First-principles data

With DFT-PBE, we obtain for ZnCdS$_{2}$ [P3m1, No. 156] a direction-averaged hole mass m$_{h}$ (harmonic mean) of 0.380 m0, an arithmetic mean of the Voigt and Reuss shear moduli of 22.36 GPa, a VRH-averaged elastic modulus E of 59.51 GPa, a single-crystal elastic constant C11 of 86.43 GPa and a single-crystal elastic constant C12 of 43.90 GPa. Calculations on HfZrCl8 [P2] with PBE+D3(BJ) (remark: doubtful) yield a direction-averaged hole mass m$_{h}$ (harmonic mean) of 1.991 m0. With PBE+D2, we obtain for cubic BAs ((111)-plane biaxial strain: -2.4%) a direction-averaged hole mass m$_{h}$ (harmonic mean) of 0.241 m0, an energy difference ΔE with respect to the unstrained lattice of 18.81 meV/atom and a ⟨σ$_{∥}$⟩ (tension positive) of -9.559 GPa. Calculations on InAl2PAs2 [P3m1] with SCAN yield a direction-averaged hole mass m$_{h}$ (harmonic mean) of 0.230 m0. With DFT-r2SCAN, we obtain for B$_{6}$P [R-3m, No. 166] ((0001)-plane biaxial strain: +2.4%) (remark: doubtful: the k-points may have missed a band edge, or a crossing of bands) a direction-averaged hole mass m$_{h}$ (harmonic mean) of 0.650 m0. With r2SCAN+D3(BJ), we obtain for AlGaO$_{3}$ [R3m, No. 160] ((0001)-plane biaxial strain: -0.5%) a direction-averaged hole mass m$_{h}$ (harmonic mean) of 0.941 m0, an energy difference ΔE with respect to the unstrained lattice of 0.315 meV/atom and a ⟨σ$_{∥}$⟩ (tension positive) of -1.265 GPa. With SCAN, we obtain for IF$_{3}$ [Cmc2$_{1}$, No. 36] a direction-averaged hole mass m$_{h}$ (harmonic mean) of 1.451 m0. With DFT-PBEsol, we obtain for Cu3In2GaO6 [C2/m] (remark: doubtful) a direction-averaged hole mass m$_{h}$ (harmonic mean) of 4.255 m0. Calculations on α-CaF$_{2}$ (pressurized to 20 GPa) with DFT-PBEsol yield a direction-averaged hole mass m$_{h}$ (harmonic mean) of 1.649 m0. Calculations on half-Heusler NiZrGe [F-43m, No. 216] with DFT-PBEsol yield a direction-averaged hole mass m$_{h}$ (harmonic mean) of 0.598 m0, an arithmetic mean of the Voigt and Reuss shear moduli of 86.34 GPa, a VRH-averaged elastic modulus E of 217.8 GPa, a single-crystal elastic constant C11 of 268.9 GPa and a single-crystal elastic constant C12 of 93.77 GPa. With DFT-PBE, we obtain for CaZn2P2 [P-3m1] a direction-averaged hole mass m$_{h}$ (harmonic mean) of 0.222 m0. Calculations on rutile SnO$_{2}$ ((001)-plane biaxial strain: -1.5%) with DFT-PBE yield a direction-averaged hole mass m$_{h}$ (harmonic mean) of 1.246 m0.